Simulation summary

AgGaZn4 (#216) by DFT-r2SCAN => plasma frequency 6.91 eV, rms Fermi velocity 11.1 ×10⁵ m/s, resistivity times mean free path 11.9 ×10⁻¹⁶ Ω m²
P2Sr2Zn (#72), Cr_Zn by DFT-HSE06 => transition level above valence band (+2/+1) 0.11 eV, transition level below conduction band (+2/+1) 1.29 eV, transition level above valence band (+1/0) 0.42 eV, transition level below conduction band (+1/0) 0.98 eV, transition level above valence band (0/-1) 0.97 eV, transition level below conduction band (0/-1) 0.42 eV